formula & space group & system & method & specific surface energy [J/m2] \\
\hline
Ba3Zn4Si2 & C2/m & (100) surface, ending in half a plane of Ba over Zn and Si & r2SCAN meta-GGA & 0.69 \\